{"formula": "Sb2Te3 monolayer in contact with Sn(100)", "xc": "r²SCAN+rVV10 with HSE06 band edges", "remark": "this method failed a lab check: a barrier's change between two contacts, against spectra", "Schottky barrier to the conduction band [eV]": -0.111, "Schottky barrier to the valence band [eV]": 0.845}
{"formula": "GaSe monolayer in contact with Ti(10-11)", "xc": "r²SCAN+rVV10 with HSE06 band edges", "remark": "the sheet didn't stay whole; this method failed a lab check: a barrier's change between two contacts, against spectra", "Schottky barrier to the conduction band [eV]": 1.648, "Schottky barrier to the valence band [eV]": 1.34}